Simulation summary

r2SCAN meta-GGA run on KReCl5F (space group I4mm) finished: volume of the conventional unit cell (16 atoms) = 596.4 Å³, volume per atom = 37.27 Å³
r2SCAN meta-GGA run on Sr₂Au₄GaSi₃ (space group P4̄m2) finished: cell volume (10 atoms) = 202.1 Å³, volume per atom = 20.21 Å³
r2SCAN meta-GGA run on Ca₃MgF₈ (space group Immm) finished: unit cell volume (Z = 2) = 348.0 Å³, volume per atom = 14.50 Å³
HSE06 hybrid DFT run on HgZn₃Se₄ (space group Amm2) finished: volume of the unit cell = 394.1 Å³, number of atoms in the cell = 16